Q: What does DFT (PBEsol) give for Li2BaSrP2 (space group Imm2)?
A: The mean interatomic distance between strontium and its 12 nearest neighbouring atoms is 3.264 Å.

Task: estimate the r2SCAN+rVV10 result for Na2CaCdSb2 (space group Pmc2_1).
Answer: 4d orbital population per Cd atom (occupied states) 10, occupied Cd 4d band center relative to the valence band maximum -9.02 eV, 5s orbital population per Sb atom (occupied states) 1.8, occupied Sb 5s band center relative to the valence band maximum -8.89 eV, 5p orbital population per Sb atom (occupied states) 4.8 and occupied Sb 5p band center relative to the valence band maximum -1.82 eV

Task: estimate the r2SCAN meta-GGA result for VCo3Pd2 (space group C2/m).
Answer: bulk modulus 182 GPa

Q: What does SevenNet-0 (machine-learned potential) give for LiIn3Sb2Te2 (space group P-4m2) (remark: without LO-TO splitting)?
A: The ω_max(Γ) is 264 cm^-1.

Task: estimate the r2SCAN meta-GGA result for Sr8Mg2In (space group Imm2).
Answer: formation energy relative to the convex hull 44 meV atom⁻¹, cohesive energy of the solid 1.95 eV/atom and ρ_calc 2.94 g/cm^3

Q: What does r2SCAN+U give for SrMn(PO4)2 (space group P-1)?
A: The average Bader volume per Sr atom is 17.0 Å^3, the average Bader volume per Mn atom is 7.1 Å^3, the average Bader volume per P atom is 2.9 Å^3 and the average Bader volume per O atom is 15.0 Å^3.

Task: estimate the r2SCAN+rVV10 result for a self-trapped electron in Al2SiTe (space group I-42d) (remark: no self-trapped carrier was found).
Answer: energy gain of the trapped state over the delocalized state 0.00 eV

Q: What does r2SCAN meta-GGA give for CaCu2O3 (space group Cmmm)?
A: The E_f is -1.56 eV/atom.

Task: estimate the r2SCAN meta-GGA result for a (1 0 0)-oriented surface of BaAu2Al (space group Pnma) (top layer Au, then Au and Ba).
Answer: work function φ 3.31 eV

Task: estimate the r2SCAN + SOC result for conduction-band electrons in Ca2As (space group I4/mmm) (remark: The undoped crystal's own electrons and holes change the coefficient by 10 μV/K or more up to 10²⁰ per cm³ at 300 K, up to 10²⁰ at 600 K and up to 10²¹ at 900 K, and the second set's often at heavier doping and lower temperature too. Those values hang on the overlap, and on giving electrons and holes the same relaxation time. r2SCAN can close a real gap. HSE06 gives these bands a gap of 0.39 eV).
Answer: S at carrier concentration 1e+18 cm⁻³ and T = 300 K -16 μV K⁻¹, S at carrier concentration 1e+19 cm⁻³ and T = 300 K -18 μV K⁻¹, S at carrier concentration 1e+20 cm⁻³ and T = 300 K -37 μV K⁻¹ and S at carrier concentration 1e+21 cm⁻³ and T = 300 K -23 μV K⁻¹

Q: What does r2SCAN meta-GGA give for ScTi2Nb5S12 (space group P321)?
A: The E_f is -1.49 eV/atom.

Q: What does HSE06 + SOC give for electrons in BaAgSb (space group P63/mmc)?
A: The maximum PF/τ at 600 K with a Seebeck coefficient of at least 100 μV/K in magnitude is 34 ×10¹⁰ W/(m K² s).

Task: estimate the r2SCAN meta-GGA result for Zr5AlSn3 (space group P6_3/mcm).
Answer: plasma energy ħω_p along a 1.9 eV and Drude plasma energy ħω_p in the c direction 4.0 eV

Q: What does r2SCAN+rVV10 give for ordered GeSe0.5S0.5 (space group Pmc2_1)?
A: The formation energy relative to the convex hull is 31 meV atom⁻¹, the cohesive energy of the solid is 3.72 eV/atom and the ρ_calc is 4.75 g/cm^3.

Q: What does r2SCAN meta-GGA give for the (100) surface of InGeSbO6 (space group P42nm) (ending in 2 O over O)?
A: The calculated surface band gap is 1.53 eV.

Q: What does HSE06+D3(BJ) give for Pt3TeS2Se3 (space group Cm) (uniaxial [010] strain of -2%)?
A: The near-Fermi-level density of states (DOS, window half-width ≈ 0.2 eV) is 0.109 states/eV per atom, the strain energy per atom is 3.719 meV atom⁻¹ and the uniaxial stress (tension positive) is -3.029 GPa.

Q: What does r2SCAN+U give for CaMnF6 (space group R-3) (at T = 300 K)?
A: The frequency below which phonons contribute 50% of κ_L is 38 cm^-1 and the frequency below which phonons contribute 90% of κ_L is 278 cm^-1.

Q: What does r2SCAN meta-GGA give for KCuSe (space group P6_3/mmc)?
A: The specific heat at constant volume at 298 K is 0.398 J/g·K.

Task: estimate the r2SCAN meta-GGA result for TaMo5 (space group P2/m) (-1% uniaxial strain along [100]).
Answer: near-Fermi-level density of states (DOS, window half-width ≈ 0.2 eV) 0.472 states/eV per atom, strain energy per atom 1.384 meV atom⁻¹ and uniaxial stress (tension positive) -2.883 GPa

Q: What does r2SCAN meta-GGA give for a (0 1 0)-oriented surface of CrB-type scandium monosilicide?
A: The work function φ is 2.57 eV.

Task: estimate the r2SCAN meta-GGA result for Pt on Al's site in amorphous Al2O3 (mean over sites) (remark: the same calculation in HSE06 failed its lab check; a learned potential made the glass).
Answer: (0/+1) charge transition level above the VBM 0.94 eV, acceptor ionization energy (-1/0) 1.73 eV, (-2/-1) charge transition level above the VBM 3.42 eV, (-3/-2) charge transition level above the VBM 3.22 eV and (-3/-1) charge transition level above the VBM 3.32 eV

Task: estimate the r2SCAN+rVV10 result for Sn (110) grown on BaZrO3 (100), fit 2 (remark: this method failed a lab check: work of separation).
Answer: interfacial work of separation 0.658 J m-2

Task: estimate the r2SCAN meta-GGA result for Au6ZnSn2 (space group Cmmm).
Answer: 5p orbital population per Sn atom (occupied states) 2.7 and DOS-weighted average of E − E_F over occupied Sn 5p states -3.86 eV

Q: What does r2SCAN+U give for Ba4FeTa10O30 (space group Imm2)?
A: The principal component of the electric field gradient at the iron site is 17.7 ×10²¹ V/m² and the Fe-site field-gradient asymmetry parameter is 0.34.

Q: What does r2SCAN+rVV10 give for Bi2Ge2Se5 (space group P-3m1) (remark: has imaginary modes; without LO-TO splitting)?
A: The ω_max(Γ) is 190 cm^-1.

Q: What does r2SCAN+rVV10 give for the 119Sn Mössbauer spectrum of Na2SnSiS4 (space group Pmn21)?
A: The isomer shift (IS) at the Sn site relative to CaSnO3 or SnO2 is 3.30 mm/s, the Sn quadrupole splitting is 1.87 mm/s, the principal component of the electric field gradient at the tin site is -21.9 ×10²¹ V/m² and the Sn-site field-gradient asymmetry parameter is 0.41.

Task: estimate the BEEF-vdW result for SrPt2Cd3 (space group P6/mmm).
Answer: lowest ω_opt(Γ) (< 0 if imaginary) 41.24 cm^-1

Q: What does r2SCAN meta-GGA give for YZn2Al3 (space group C2/m)?
A: The E_f is -0.28 eV/atom.

Q: What does r2SCAN + SOC give for conduction-band electrons in Y2P4O13 (space group C222_1)?
A: The S at carrier concentration 1e+18 cm⁻³ and T = 300 K is -419 μV K⁻¹, the S at carrier concentration 1e+19 cm⁻³ and T = 300 K is -227 μV K⁻¹ and the S at carrier concentration 1e+20 cm⁻³ and T = 300 K is -78 μV K⁻¹.

Task: estimate the r2SCAN meta-GGA result for Cs2Cd2SnTe4 (space group C2/m) (-3% strain along the [100] axis, no transverse cell relaxation).
Answer: strain energy per atom 4.553 meV atom⁻¹ and uniaxial stress (tension positive) -1.291 GPa

Task: estimate the PET-OMat-S (machine-learned potential) result for ordered In0.8Ga0.2P0.6Sb0.4 (space group Imm2).
Answer: E_f -0.16 eV/atom

Q: What does r2SCAN meta-GGA give for Y3Mg2RhIr2Zn (space group Amm2)?
A: The average Bader volume per Y atom is 15.5 Å^3, the average Bader volume per Mg atom is 6.8 Å^3, the average Bader volume per Rh atom is 33.5 Å^3, the average Bader volume per Ir atom is 34.2 Å^3 and the average Bader volume per Zn atom is 16.9 Å^3.